| Formula | Symmetry | Method | Remark | Result |
|---|---|---|---|---|
| Lu15CuTi7WO40 | P1 | r2SCANh | - | conventional cell volume (64 atoms) 892.8 Å³ |
| Ga4GeO7 | Pmn21 | r²SCAN | - | conventional cell volume 345.4 Å³; number of formula units Z 2 |
| FeSi-type RhGe | - | SCAN | - | conventional cell volume 117.7 Å³; number of formula units Z 4; volume per atom 14.72 Å³ |
| Au$_{3}$PO$_{4}$ | P-3m1 | rVV10 | - | conventional cell volume (16 atoms) 236.3 Å³ |
| Pb3SnSe4 | R-3m | optB88-vdW | - | conventional cell volume (hexagonal axes) 703.8 Å³; number of atoms in the cell 24 |
| Zr3Nb4In | P4/mmm | r2SCAN+rVV10 | - | conventional cell volume (Z = 1) 161.0 Å³ |
| WMoSe$_{3}$Te | P3m1 | optB88-vdW | - | conventional cell volume (6 atoms) 137.0 Å³ |
| MoSSe | P-6m2 | GFN1-xTB (tight binding) | doubtful: it relaxed to a cell whose proportions differ from the given one's by over 8% | conventional cell volume (6 atoms) 113.9 Å³ |